Calculated properties

At the r2SCAN level, PtAu<sub>14</sub>In [Amm2] shows a formation energy relative to the convex hull of 32 meV atom⁻¹, a cohesive energy E<sub>c</sub> of 3.55 eV atom⁻¹, an electronic DOS g(E<sub>F</sub>) of 0.29 per eV per atom, a band-structure Sommerfeld coefficient γ<sub>band</sub> of 10.9 mJ/(mol K²), a ρ of 18.13 g/cm^3 and an energy of formation including the spin-orbit interaction of -0.044 eV atom⁻¹. At the PBEsol+DMFT level, CoAgCu<sub>3</sub> [R3m] (biaxially strained by -2% in the (0001) plane) shows a linear specific heat coefficient γ of 36.465 mJ/(mol K²). At the harmonic phonons (r²SCAN+U, with PBEsol+U's Born charges) level, triclinic bismuth nickelate (BiNiO3) (element: O) shows an ω<sub>upper</sub>/ω<sub>lower</sub> of the lowest-lying phonon gap (r2SCAN+U, 1 if none) of 1, a zero-point energy (r2SCAN+U) of 56.9 meV atom⁻¹, a phonon entropy at 298 K calculated with r²SCAN+U of 110.5 J/(mol K), a vibrational heat capacity C<sub>v</sub> at 298 K from r2SCAN+U harmonic phonons of 101.5 J/(mol K), a normalized first moment of the O-projected phonon density of states (r2SCAN+U) of 395 cm^-1 and a mean force constant of the oxygen sublattice at the r²SCAN+U level of 160 N/m. At the r2SCAN level, MoFe<sub>2</sub>Rh<sub>5</sub> [I4/mmm] shows a formation energy relative to the convex hull of 77 meV atom⁻¹, a cohesive energy E<sub>c</sub> of 5.44 eV atom⁻¹, an electronic DOS g(E<sub>F</sub>) of 0.65 per eV per atom, a band-structure Sommerfeld coefficient γ<sub>band</sub> of 12.24 mJ/(mol K²) and a ρ of 11.03 g/cm^3.